{"compound": "Tc2CuIn8", "space_group": "P4/mmm, no. 123", "method": "linear response in PBEsol", "electron-phonon coupling strength": 0.47}